Calculated properties

[PBE+D3(BJ)] Bi2Te3-type indium sesquitelluride: cell volume V (hexagonal axes) = 449.7 Å³, number of formula units Z = 3
[PET-OMat-S (machine-learned potential)] lanthanum iron oxide (Imma, No. 74): cell volume V = 250.5 Å³, number of atoms in the cell = 20
[MACE-MPA-0+D3(BJ) (machine-learned potential)] hafnium germanate (P2₁2₁2, No. 18): cell volume V = 128.8 Å³, number of atoms in the cell = 12
[r2SCAN meta-GGA] BiHfZn (I4/mmm, No. 139): cell volume V = 268.7 Å³, number of atoms in the cell = 12
[r2SCAN meta-GGA] Fe48Sn15As (Fmm2): cell volume V = 3602 Å³, number of formula units Z = 4
[r2SCAN meta-GGA] CuCoBr4 (I-4): cell volume V (12 atoms) = 359.3 Å³
[GGA-PBEsol] hexagonal diamond elemental tin: cell volume V (4 atoms) = 139.4 Å³
[GGA-PBE] B2 rhodium aluminide (Pm3̄m, No. 221): cell volume V (Z = 1) = 27.04 Å³
[SCAN+rVV10] Bi₂BrClS₂ (Pmm2, No. 25): cell volume V (6 atoms) = 175.0 Å³, volume per atom = 29.16 Å³
[PET-OMAD-S (machine-learned potential)] Ag₃AuS₂ (Ibam, No. 72) (remark: doubtful: it relaxed to a cell whose proportions differ from the given one's by over 8%): cell volume V = 444.2 Å³, number of atoms in the cell = 24, volume per atom = 18.51 Å³
[GGA-PBEsol] zinc tin nitride (R3m, No. 160): cell volume V (hexagonal axes) = 162.4 Å³, number of atoms in the cell = 12, volume per atom = 13.53 Å³
[MACE-MPA-0+D3(BJ) (machine-learned potential)] AlInO₃ (R3c, No. 161): cell volume V (hexagonal axes) = 309.7 Å³, number of formula units Z = 6, volume per atom = 10.32 Å³
[MS1] As₃Be₄Na (R3̄m, No. 166): cell volume V (hexagonal axes) = 385.5 Å³, number of atoms in the cell = 24
[r2SCAN meta-GGA] CaIn₂Zn₉ (R3̄m, No. 166): cell volume V (hexagonal axes) = 620.6 Å³, number of atoms in the cell = 36
[EAM (force field)] L12 Cu₃Fe (remark: not the ground state): cell volume V = 47.71 Å³, number of formula units Z = 1
[HISS] Au4Sn (I4/m): cell volume V (10 atoms) = 184.2 Å³
[PBE+D3] Al₃GaSb₄ (I4̄2m, No. 121): cell volume V = 477.6 Å³, number of formula units Z = 2
[r²SCAN+rVV10] CrNbRuSe6 (P-1): cell volume V = 379.8 Å³, number of atoms in the cell = 18
[SevenNet-l3i5 (machine-learned potential)] rock-salt strontium monosulfide: cell volume V = 222.8 Å³, number of formula units Z = 4
[EAM (force field)] hcp Cu (P63/mmc): cell volume V (2 atoms) = 23.80 Å³
[GGA-PBE] BH₄I₂Li₃ (Cmc2₁, No. 36): cell volume V (Z = 4) = 735.2 Å³, volume per atom = 18.38 Å³
[MACE-MPA-0 (machine-learned potential)] AlGaO₄Pb (P4/nbm, No. 125): cell volume V = 214.0 Å³, number of formula units Z = 2
[DFT-LDA] As₃Li₄PZn₄ (P4̄3m, No. 215): cell volume V (12 atoms) = 191.5 Å³
[GGA-PBEsol] InPdPtY (P6₃mc, No. 186): cell volume V (Z = 2) = 157.6 Å³
[PET-OMAD-S (machine-learned potential)] Rh2Pt5 (C2/m): cell volume V = 203.8 Å³, number of formula units Z = 2
[GGA-PBEsol] C₅HfSi₄ (R3m, No. 160): cell volume V (hexagonal axes) = 340.0 Å³, number of atoms in the cell = 30
[r²SCAN+D3(BJ)-ATM] MgRhSi₂ (Cmcm, No. 63): cell volume V (Z = 4) = 238.8 Å³, volume per atom = 14.93 Å³
[SevenNet-0 (machine-learned potential)] OZr₂ (P3̄1m, No. 162): cell volume V = 148.8 Å³, number of atoms in the cell = 9
[r2SCAN meta-GGA] C₂HfSi (Pmc2₁, No. 26): cell volume V (8 atoms) = 101.3 Å³
[HSEsol] Hf3TaCN3 (Pmmm): cell volume V (8 atoms) = 90.18 Å³
[r2SCAN meta-GGA] Cu₂ZnZr (Fm3̄m, No. 225): cell volume V = 233.8 Å³, number of atoms in the cell = 16, volume per atom = 14.61 Å³
[PET-OMat-S (machine-learned potential)] AlAs₂Ga (Pmc2₁, No. 26): cell volume V = 189.4 Å³, number of formula units Z = 2